[r2SCAN+U] Ra2FeWO6 in I4/mmm: electron effective mass in the ab plane = 1.6 m_0, m_e*[001] = 1.0 m_0
[r2SCAN+U] orthorhombic LuFeO₃: electron effective mass along a = 2.4 m_0, m_e*[001] = 5.1 m_0, electron effective mass along b = 7.3 m_0